DFT results

ZnCd2SeTe2 [I-4m2, no. 119] / DFT-r2SCAN / unit-cell volume 370.6 Å³ / number of atoms in the cell 12
NiFeP4 [P2/m, no. 10] / DFT-PBEsol / cell volume (Z = 1) 77.30 Å³